According to G0W0 from r2SCAN, B2 nickel monoaluminide in #221 has an excited-electron lifetime at 2 eV from one-shot GW of 9.0 fs, a single-shot GW inelastic MFP of excited electrons at 2 eV of 6.6 nm, a single-shot GW inelastic MFP of excited electrons at 5 eV of 3.4 nm, a τh at 2 eV (G₀W₀) of 5.2 fs and a G0W0 hole inelastic mean free path at 2 eV of 0.95 nm.
At the G0W0 from r2SCAN level, ScHf3C4 in R-3m (start: r²SCAN) shows an excited-electron lifetime at 2 eV from one-shot GW of 13.1 fs, a single-shot GW inelastic MFP of excited electrons at 2 eV of 11.9 nm, a τh at 2 eV (G₀W₀) of 4.3 fs, a G0W0 hole inelastic mean free path at 2 eV of 0.9 nm and a single-shot GW inelastic MFP of excited electrons at 5 eV of 2.8 nm.
At the G0W0 from r2SCAN level, ScTe₂Y in #164 shows an excited-electron lifetime at 2 eV from one-shot GW of 2.0 fs, a single-shot GW inelastic MFP of excited electrons at 2 eV of 0.6 nm and a single-shot GW inelastic MFP of excited electrons at 5 eV of 0.5 nm.
At the G0W0 from r2SCAN level, CaNb₂Ru₃ in #123 shows an excited-electron lifetime at 2 eV from one-shot GW of 6.8 fs, a single-shot GW inelastic MFP of excited electrons at 2 eV of 2.0 nm, a single-shot GW inelastic MFP of excited electrons at 5 eV of 0.9 nm, a τh at 2 eV (G₀W₀) of 8.7 fs and a G0W0 hole inelastic mean free path at 2 eV of 2.35 nm.